First-principles data

Q: What does HSE06 with spin–orbit coupling give for electrons in the conduction band of rhombohedral As<sub>2</sub>SeS<sub>2</sub> (R-3m, No. 166)?
A: The Seebeck coefficient at 600 K and a carrier concentration of 1e+18 cm⁻³ is -543 μV/K, the Seebeck coefficient at 600 K and a carrier concentration of 1e+19 cm⁻³ is -349 μV/K, the Seebeck coefficient at 600 K and a carrier concentration of 1e+20 cm⁻³ is -182 μV/K and the Seebeck coefficient at 600 K and a carrier concentration of 1e+21 cm⁻³ is -115 μV/K.

Task: estimate the DFT (r2SCAN) result for SrSi23 (Pm-3n).
Answer: ΔH<sub>f</sub> 0.06 eV per atom

Task: estimate the r2SCAN+rVV10 shifted to the HSE06 gap result for Ce(SO4)2·4H2O (Fddd).
Answer: calculated onset–gap separation (E<sub>onset</sub> − E<sub>gap</sub>) 0.03 eV, direct absorption edge (α = 10 μm⁻¹) 2.82 eV, direct optical absorption coefficient α at λ = 589 nm 0.00 per μm and η<sub>max</sub> of an ideal 0.5 μm thick solar cell (direct transitions only) 8.1 %

Task: estimate the DFT (r2SCAN) result for tetragonal Chinese purple (BaCuSi<sub>2</sub>O<sub>6</sub>) (I4/mmm, No. 139).
Answer: electron DOS mass m<sub>de</sub> 17 m₀, effective conduction band density of states (300 K) 1.8e+21 cm^-3, splitting between the lowest CB and the next like-spin CB 1.94 eV, hole effective mass m<sub>h</sub>* 19 m₀, hole density-of-states effective mass 21 m₀ and N<sub>v</sub> at room temperature 2.4e+21 cm^-3

Q: What does hybrid DFT (HSE06) give for the trigonal Pd<sub>2</sub>Au<sub>3</sub>CuSn<sub>6</sub>(10-10) surface (P-3m1, No. 164) (7.2 Å film) (remark: doubtful: it includes the strain energy of another functional's geometry)?
A: The specific surface energy is 0.81 J/m^2.

Q: What does vdW-DF-C09 give for VNbWC3 (I4mm)?
A: The average DOS within approximately ±0.2 eV of the Fermi level is 0.471 states/eV per atom.

Q: What does DFT (r2SCAN) give for tetragonal MgTi<sub>2</sub> (I4/mmm, No. 139)?
A: The 11 component of the elastic stiffness tensor in Voigt notation is 190 GPa, the 12 component of the elastic stiffness tensor in Voigt notation is 5.2 GPa, the 13 component of the elastic stiffness tensor in Voigt notation is 38.7 GPa, the 33 component of the elastic stiffness tensor in Voigt notation is 154 GPa, the 44 component of the elastic stiffness tensor in Voigt notation is 62.4 GPa and the 66 component of the elastic stiffness tensor in Voigt notation is 7.6 GPa.

Q: What does DFT (r2SCAN) give for orthorhombic MgAlON (Pca2<sub>1</sub>, No. 29) (at 600 K)?
A: The lattice contribution to the thermal conductivity parallel to a is 32 W/(m K), the LTC along the b-axis is 25 W/(m K) and the κ<sub>L</sub>,c is 34 W/(m K).